At the r²SCAN level, EuCu₄Al₈ (I4/mmm, #139) shows a bulk modulus of 107 GPa.

According to r2SCAN+rVV10, Cs2DyLuS4 (P-3m1) has a quadrupole coupling size (Lu) of 493 MHz and a highest NQR line (Lu) of 106 MHz.